At the DFT-PBEsol level, La₃Y₂C [P6₃/mmc] shows a net moment of 0.00 μB/formula unit. According to r²SCAN+U, Cr₂(PO₄)(P₂O₇) [C2/c] has a total magnetic moment of 5.00 μB per formula unit. At the DFT (r2SCAN) level, ZnSc₈Ti₉N₁₈ [R3̄m] shows a total spin moment of 0.00 μB per formula unit. According to hybrid DFT (HSE06), LiSr₂NiN₂ [Pmmm] has a magnetic moment of 0.00 μB/formula unit. At the v2-sregTM level, TiTaO₄ [P2/c] shows a total spin moment of 1.00 μB per formula unit. According to DFT (r2SCAN), YPt [Cmcm] has a total magnetic moment of 0.00 μB per formula unit. At the DFT (r2SCAN) level, YbZnAlH [P4/nmm] shows a net magnetic moment of 0.00 μB per formula unit. According to DFT (r2SCAN), Ba3Rh7B2 [R-3m] has a magnetic moment per formula unit of 0.00 μB. According to DFT-PBEsol, HfIrSi [P-62m] has a magnetic moment of 0.00 μB/formula unit. At the DFT (r2SCAN) level, V2Ga3 [P4/m] shows a total magnetic moment per formula unit of 0.00 μB. According to r²SCAN+rVV10, Ba₂OTe [P4/nmm] has a total spin moment of 0.00 μB per formula unit. At the DFT-PBE level, Be₅SiB₃ [Imm2] shows a magnetic moment of 0.00 μB per formula unit. At the r²SCAN+rVV10 level, PaOBr₂ [R3m] shows a net magnetic moment of 1.0 μB/formula unit. At the r²SCAN+rVV10 level, Cu₁₆Cd₈Sn₇TcTe₂₄Se₈ [Cm] (remark: the magnetic order is undecided) shows a total magnetic moment per formula unit of 1.00 μB. At the DFT (r2SCAN) level, Zr₂IrPd₅ [P4/mmm] shows a magnetic moment of 0.00 μB/formula unit. At the DFT-PBE level, PbFCl-type europium oxychloride [P4/nmm] shows a magnetic moment per formula unit of 6.0 μB. At the DFT (r2SCAN) level, Cd₆Ti₆TeO₂₀ [P1] shows a net moment of 0.00 μB/formula unit. At the DFT (r2SCAN) level, BaCdThO₄ [Cmc2₁] shows a magnetic moment of 0.00 μB/formula unit. At the DFT (LDA) level, VInSbF₆ [P3] shows a magnetic moment per formula unit of 3.00 μB. At the DFT-PBEsol level, L21 TiCo₂Al shows a total spin moment per formula unit of 0.95 μB. At the hybrid DFT (HSE06) level, CoVO3 [Cmcm] shows a net magnetic moment of 4.0 μB per formula unit. According to DFT (r2SCAN), MgPdC [C2/m] has a net moment per formula unit of 0.00 μB. According to rVV10+SOC, Hf₈FeCoZn₂ [I4/mmm] (remark: another spin order may be lower) has a magnetic moment per formula unit of 1.06 μB. At the hybrid DFT (HSE06) level, Cu3In2AlSe6 [C2] shows a magnetic moment of 0.00 μB/formula unit.